r²SCAN predicts that orthorhombic V$_{5}$Ru in Cmmm has an elastic constant (C44) of 61.4 GPa, an elastic constant (C55) of 30.6 GPa and an elastic constant (C66) of 101 GPa.